DFT results

r2SCAN+rVV10 gives RbLiPa2Te5 (I4/mcm) a magnetisation of 0.082 T and a spin polarisation at Fermi level of 100 %.
DFT (r2SCAN) predicts that orthorhombic ZrCe$_{2}$Se$_{5}$ (#62) has a magnetisation of 0.12 T.
DFT (r2SCAN) gives tetragonal CuRu$_{2}$Nb (#123) a magnetisation of 0.15 T and a spin polarisation at Fermi level of 15 %.
r2SCAN+U gives tetragonal CoNiCaF$_{6}$ (#102) a magnetisation of 0.10 T.
DFT (r2SCAN) predicts that Hf3Ni12Ga (P4/mmm) has a magnetisation of 0.023 T and a spin polarisation at Fermi level of -64 %.
DFT (r2SCAN) gives rhombohedral PtLa$_{2}$Ca (#160) a magnetisation of 0.009 T and a spin polarisation at Fermi level of 13 %.
DFT (r2SCAN) predicts that hexagonal Al$_{9}$Mn$_{2}$Y (#191) has a magnetisation of 0.020 T and a spin polarisation at Fermi level of -7 %.
r2SCAN+rVV10 gives Tl3NpBr7 (Cm) a magnetisation of 0.094 T.
DFT (r2SCAN) gives Tl2CrPu3O12 (C2/m) a magnetisation of 0.31 T.
DFT (r2SCAN) predicts that monoclinic InAu$_{2}$La$_{8}$ (#12) has a magnetisation of 0.062 T and a spin polarisation at Fermi level of 2 %.
DFT (r2SCAN) gives orthorhombic Zr$_{2}$BaF$_{11}$ (#72) a magnetisation of 0.046 T and a spin polarisation at Fermi level of -100 %.
r2SCAN+U gives CsNaPuCl6 (P-31c) a magnetisation of 0.14 T.
DFT (r2SCAN) gives tetragonal RuCoY$_{2}$Si$_{2}$ (#115) a magnetisation of 0.010 T and a spin polarisation at Fermi level of 1 %.
DFT (r2SCAN) gives tetragonal AlNi$_{14}$W (#123) a magnetisation of 0.39 T.
r2SCAN+rVV10 gives Ba8Rh2Ir (C2/m) a magnetisation of 0.006 T and a spin polarisation at Fermi level of -7 %.
DFT (r2SCAN) gives cubic Fe$_{4}$ZrHf (#216) a magnetisation of 0.96 T and a spin polarisation at Fermi level of 6 %.